Computed values

Crystal & Symmetry & System & Method & Result \\
\hline
Zr4V2In3C3 & C2/c & - & r2SCAN meta-GGA & energy above hull 51 meV/atom; cohesive energy 5.83 eV/atom; states at Fermi level 0.42 per eV per atom; unenhanced Sommerfeld coefficient 11.8 mJ/(mol K²); density 7.09 g/cm³ \\
monoclinic ScPd8Cu2 & C2/m, monoclinic & - & r2SCAN meta-GGA & energy above hull 24 meV/atom; cohesive energy 4.41 eV/atom; states at Fermi level 0.61 per eV per atom; unenhanced Sommerfeld coefficient 15.9 mJ/(mol K²); density 10.53 g/cm³ \\
orthorhombic Ga2Sn2O5 & Pbcn, orthorhombic & - & PET-MAD, harmonic, on a structure that the potential relaxed and DFT didn't & ratio of the lowest phonon gap's upper edge to its lower (1 if there is no gap) by a learned potential 1; zero-point energy by a learned potential 60.3 meV per atom; vibrational entropy at 298 K by a learned potential 198.9 J/(mol K) \\
orthorhombic PdSi & - & -3% biaxial strain in the (001) plane & PBEsol+DMFT & electronic heat capacity coefficient γ 1.408 mJ/(mol K²) \\
orthorhombic MgAgZn2 & Pmmn, orthorhombic & - & r2SCAN meta-GGA & energy above hull 41 meV/atom; cohesive energy 1.98 eV/atom; states at Fermi level 0.23 per eV per atom; unenhanced Sommerfeld coefficient 2.16 mJ/(mol K²); density 6.82 g/cm³ \\
orthorhombic SnVS3 & Pnma, orthorhombic & - & r2SCAN+rVV10 & vibrational entropy (50 K) 21.0 J/(mol K); vibrational entropy (100 K) 55.0 J/(mol K); vibrational entropy (200 K) 115.5 J/(mol K); vibrational entropy (298 K) 159.0 J/(mol K); vibrational entropy (600 K) 242.5 J/(mol K); vibrational entropy (1000 K) 305.0 J/(mol K) \\
hexagonal CaLaAu & P-62m, hexagonal & - & r2SCAN meta-GGA & energy above hull 71 meV/atom; cohesive energy 3.71 eV/atom; states at Fermi level 1.04 per eV per atom; unenhanced Sommerfeld coefficient 7.35 mJ/(mol K²); density 7.07 g/cm³; formation energy with spin-orbit coupling -0.595 eV/atom \\
Hf5Te8 & C2/m & - & r2SCAN+rVV10 & energy above hull 0.0 meV/atom; cohesive energy 5.05 eV/atom; states at Fermi level 0.40 per eV per atom; unenhanced Sommerfeld coefficient 12.2 mJ/(mol K²); density 8.64 g/cm³; formation energy with spin-orbit coupling -0.927 eV/atom \\